DFT results

MgInGaO4 (R3m)
functional: DFT-r2SCAN
energy above the convex hull: 30 meV atom⁻¹
E_coh: 4.87 eV/atom
ρ_calc: 5.58 g cm⁻³

KSbClF3 (Pbca, No. 61)
functional: DFT-r2SCAN
energy above the convex hull: 0.0 meV atom⁻¹
E_coh: 3.67 eV/atom
ρ_calc: 3.54 g cm⁻³
ΔEf with SOC: -2.437 eV/atom
observed: density 3.5 g/cm³ (measured density)

C16H14ClNO (P21, No. 4)
functional: r2SCAN+rVV10
energy above the convex hull: 270 meV atom⁻¹
E_coh: 5.03 eV/atom
ρ_calc: 1.45 g cm⁻³

Cs2AgAcCl6 (Fm-3m, No. 225)
functional: r2SCAN+rVV10
energy above the convex hull: 62 meV atom⁻¹
E_coh: 3.86 eV/atom
ρ_calc: 4.00 g cm⁻³
ΔEf with SOC: -2.214 eV/atom